DFT results

| Compound | Space group | System | Functional | Remark | Result |
|---|---|---|---|---|---|
| Dy₂Co(SO₄)₂(TeO₃)₂ | No. 2 | - | DFT-HSE06 | 4f levels left out | calculated E_g 4.74 eV |
| Sr₇LuMn₈Se₈O₄₈ | No. 1 | - | r2SCAN+U | - | calculated E_g^SOC 0.97 eV |
| Cs2PaI5Cl | I4mm | - | r2SCAN+rVV10 | - | energy above the hull (EAH) 10 meV per atom; cohesive energy (E_coh) 3.55 eV per atom; density ρ 4.82 g/cc; E_form (SOC) -1.646 eV per atom |
| Fe₂Ni₂Ir | No. 10 | - | DFT-r2SCAN | - | largest atom-resolved magnetic moment 3.20 Bohr magnetons; magnetization 0.88 T; abs(P(E_F)) 28 %; energetic preference for ferromagnetism over the lowest-lying alternative ordering -48 meV per magnetic atom |
| ZnMnS₂ | No. 156 | 300 K | DFT-r2SCAN | - | upper cut-off frequency enclosing 50% of the integrated spectral thermal conductivity κ(ω) 52 cm^-1; upper cut-off frequency enclosing 90% of the integrated spectral thermal conductivity κ(ω) 99 cm^-1 |
| MnIrS₃ | No. 148 | - | r2SCAN + SOC | - | μ₀M_spin 0.54 T |
| CaIrGa₆ | No. 123 | - | DFT-r2SCAN | - | reflectance (λ = 450 nm) 52 %; reflectance (λ = 550 nm) 52 %; reflectance (λ = 633 nm) 57 %; reflectance (λ = 650 nm) 59 % |
| glassy Se₀.₆Te₀.₂₅Ag₀.₁₅ | - | - | r2SCAN+rVV10 | a learned potential made the glass; its conductivities tend to be high | Cahill-Pohl minimum thermal conductivity at 300 K 0.28 W/m-K; Cahill-Pohl minimum thermal conductivity at high temperature 0.29 W/m-K; longitudinal sound speed c_L 2.38 km s⁻¹; transverse sound velocity v_t 1.22 km s⁻¹ |
| YZn₃ | No. 62 | (100) slab, top layer a half-occupied layer of Zn, then YZn | DFT-r2SCAN | - | WF 3.51 eV |
| CdSe0.5Te0.5 | P63mc | random alloy | r2SCAN+rVV10 | - | average Cd–Se bond length 2.66 Å; average Cd–Te bond length 2.81 Å |
| BaSrGe | No. 216 | - | DFT (LDA) | - | lowest zone-centre optic mode frequency (negative when imaginary) 97.86 cm^-1 |
| alpha-Al₂O₃ | - | N-C pair (N_O–C_Al) | DFT-HSE06 | C_Al–N_O(+4) has rearranged away from the named sites | (+4/0) transition level above the valence band 1.52 eV; (+4/0) transition level below the conduction band 6.59 eV |
| PdIn | No. 221 | - | DFT-r2SCAN | - | unscreened plasma frequency 7.99 eV; v_F,rms 11.8 ×10⁵ m/s; λ × ρ_0 9.08 ×10⁻¹⁶ Ω m² |
| CdZn3Se4 | Amm2 | - | r2SCAN and r2SCAN+rVV10 | - | ω_LO,max 244 cm^-1 |
| HoP₅ | No. 11 | - | r2SCAN shifted to the HSE06 gap | 4f levels left out | calculated blueshift of the absorption onset from the bandgap 0.69 eV; photon energy at which the direct absorption coefficient reaches 10 μm⁻¹ 2.31 eV; direct absorption coefficient at 589 nm 7.7 per μm; limiting efficiency of a 0.5-micrometre-thick solar cell based on the direct absorption spectrum 11.3 % |
| Rb₂CoBr₄ | No. 62 | - | r2SCAN+U+rVV10 | - | electron DOS effective mass 11 m0; electron effective density of states (Nc) at 300 K 8.7e+20 cm⁻³; energy separation to the next conduction band of the same spin 0.00 eV; effective mass of holes 5.3 m0; hole density-of-states effective mass 6.4 m0; effective density of states in the valence band at 300 K 4.1e+20 cm⁻³ |
| LaSc2Te4 | Cmcm | - | r2SCAN+rVV10 | - | imaginary dielectric function ε_2 (interband only) at 0.5 eV 16; imaginary dielectric function ε_2 (interband only) at 0.75 eV 8.8; imaginary dielectric function ε_2 (interband only) at 1 eV 6.0; imaginary dielectric function ε_2 (interband only) at 1.25 eV 2.3; imaginary dielectric function ε_2 (interband only) at 1.5 eV 1.1; imaginary dielectric function ε_2 (interband only) at 2 eV 2.7 |
| Ta₄GaSiC₂ | No. 187 | - | DFT-r2SCAN | - | G 110 GPa; Young's modulus (Y) 283 GPa; Poisson's ratio ν 0.29; density ρ 12.6 g/cc; bulk modulus B 218 GPa; A_U 1.2 |
| zinc-blende GeSi | F-43m | - | r2SCAN+rVV10 | - | density ρ 3.95 g/cc; energy above the convex hull of competing phases 13 meV per atom; cohesive energy (E_coh) 4.43 eV per atom |
| CuMg₃₀ZnO₃₂ | No. 47 | - | r2SCAN+U | - | net magnetization 0.02 μB per atom |
| MgTi2Pd4Zn | R-3m | - | DFT-r2SCAN | - | interband ε_2 averaged over 800–2500 nm 31 |
| SrCu₂F₆ | No. 12 | - | SevenNet-0 (machine-learned potential) | without LO-TO splitting | top zone-centre optical mode 461 cm^-1 |
| YOF | No. 14 | N at the O position (N_O) | r2SCAN with HSE06 band edges | - | number of singly occupied orbitals in the +3 charge state 2; number of singly occupied orbitals in the +2 charge state 1; number of singly occupied orbitals in the 0 charge state 1; number of singly occupied orbitals in the -1 charge state 0.00 |
| BaTa2O6 | P-31m | N on O's site | r2SCAN with HSE06 band edges | further charges may be stable | PL FWHM (300 K, electron capture, initial charge 0) 0.79 eV |
| YMg₃Au₂ | No. 26 | - | DFT-r2SCAN | - | main component V_zz of the EFG tensor at Y 3.67 ×10²¹ V/m²; Y quadrupolar asymmetry parameter η_Q 0.09 |
| Ca₆Sn₂Ge | No. 189 | 119Sn Mössbauer effect | DFT-r2SCAN | - | Sn IS vs. CaSnO₃ or SnO₂ 1.81 mm/s; Sn Mössbauer ΔE_Q -0.25 mm/s; main component V_zz of the EFG tensor at Sn 3.04 ×10²¹ V/m²; Sn quadrupolar asymmetry parameter η_Q 0.00 |
| SrMg₂PtIn | No. 107 | - | DFT-r2SCAN | - | Bader partial charge averaged over Sr sites 1.38 e; Bader partial charge averaged over Mg sites 1.41 e; Bader partial charge averaged over Pt sites -2.69 e; Bader partial charge averaged over In sites -1.51 e |
| Mg₅Zn₂In₄ | No. 55 | - | DFT-r2SCAN | - | ρλ figure of merit along the worst transport axis 16.9 ×10⁻¹⁶ Ω m² |
| LaSe₂ | No. 14 | H interstitial defect (Hᵢ), in the growth regime where the defect forms most readily | r2SCAN+rVV10 with HSE06 band edges | - | formation energy at the VBM for charge state +1 1.38 eV; formation energy at the VBM for charge state -1 2.47 eV |
| Y₂RhSbO₇ | No. 74 | n-type carriers | HSE06 + SOC | - | maximum power factor per unit relaxation time (PF/τ) at 300 K 3.9 ×10¹⁰ W/(m K² s); maximum power factor per unit relaxation time (PF/τ) at 600 K 11 ×10¹⁰ W/(m K² s); maximum power factor per unit relaxation time (PF/τ) at 900 K 19 ×10¹⁰ W/(m K² s) |
| Sr₃H₅Br | No. 63 | - | DFT-r2SCAN | - | electron DOS effective mass 1.2 m0; electron effective density of states (Nc) at 300 K 3.4e+19 cm⁻³; energy difference between the first and second conduction bands 0.46 eV; effective mass of holes 0.88 m0; hole density-of-states effective mass 1.3 m0; effective density of states in the valence band at 300 K 3.7e+19 cm⁻³ |
| La₂InGa₃Al₄ | No. 38 | under uniaxial strain of -0.8% in the [001] direction | DFT-HSE06 | - | DOS near E_F (about ±0.2 eV) 0.447 states/eV per atom; strain energy per atom 0.346 meV per atom; uniaxial normal stress (compression negative) -0.592 GPa |